| formula | space group | case | theory | remark | result |
|---|---|---|---|---|---|
| Mo3Zn2N | P4132 | (001) surface plane, 10.1 Å film | r2SCAN+D3(BJ) | - | work function 4.32 eV |
| K3Pm3NpS8 | R-3m | - | r2SCAN+rVV10 | 4f levels left out | E_hull 31 meV atom⁻¹; crystallographic density Dx 4.05 g cm⁻³; net magnetic moment excluding 4f moments 0.00 μB per formula unit; heat of formation with spin-orbit effects included -2.073 eV atom⁻¹ |
| Zr3US4Se4 | Pm | - | GGA-PBEsol | - | density of states within about 0.4 eV of the Fermi energy 0.617 states/eV per atom; spin polarization near the Fermi level 80.93 %; highest spin moment of any atom 1.651 μB; enthalpy of mixing ΔH_mix from the Pnma end members USSe and ZrSSe 30.73 meV atom⁻¹ |
| LaInGeSe4 | P21 | - | r2SCAN+rVV10 | - | Ge 4s electron count per atom (filled states) 1.3; DOS-weighted average of E − E_VBM over occupied Ge 4s states -9.69 eV; Ge 4p electron count per atom (filled states) 2.3; Se 4p electron count per atom (filled states) 4.5; DOS-weighted average of E − E_VBM over occupied Se 4p states -2.43 eV |
| K3Au3Sb2 | R-3m | Co dopant on an Au site | r2SCAN+rVV10 with HSE06 band edges | - | zero-phonon line for electron capture in charge state +1 1.05 eV; reorganisation energy λ for electron capture by a centre of charge +1 0.14 eV; PL peak position for radiative electron capture by the +1 charge state 0.91 eV; FWHM at 300 K of the luminescence from electron capture by a centre of charge +1 0.20 eV |
| filled skutterudite LaOs4As12 | - | at 9 GPa | r²SCAN | - | density of states within about 0.4 eV of the Fermi energy 0.513 states/eV per atom |
| Mg2HfO4 | C2/m | N dopant on an O site, site 4i at 0.45 0 0.21, in the growth that favours it most | r2SCAN with HSE06 band edges | - | E_form (EF at midgap) 1.69 eV |
| TaNi7 | P-6m2 | - | r²SCAN | - | heat of formation -0.09 eV atom⁻¹ |
| LaHfB4 | P6/mmm | - | r²SCAN | - | B 2p electron count per atom (filled states) 2.4; occupied B 2p band centre relative to EF -3.67 eV |
| AgCrOF4 | P-1 | - | r2SCAN+U | - | PDOS(EF) of silver 4d orbitals per eV per atom of Ag 1.04; PDOS(EF) of chromium 3d orbitals per eV per atom of Cr 0.29; PDOS(EF) of oxygen 2p orbitals per eV per atom of O 0.19; PDOS(EF) of fluorine 2p orbitals per eV per atom of F 0.15 |
| LiCrBr4 | - | neutral missing Cr atom in a sheet, 36-atom cell | optPBE-vdW | - | total spin moment per cell 12 μB; highest spin moment of any atom 2.900 μB |
| Fe3OF5 | Pm | - | r2SCAN+U | - | average electron effective mass 38.00 m₀ |